DFT results

| Compound | Symmetry | Functional | Excess enthalpy over a mechanical mixture of Cm GaAl4BAs6 and Cm GaIn4BAs6 [meV per atom] |
|---|---|---|---|
| GaAl2In2BAs6 | Cm | r2SCANh+SOC | -4.921 |